Simulation summary

- Ta₆FeAs₂ in P6̄2m: r²SCAN resistivity–mean free path product along the worst axis 18.4 ×10⁻¹⁶ Ω m²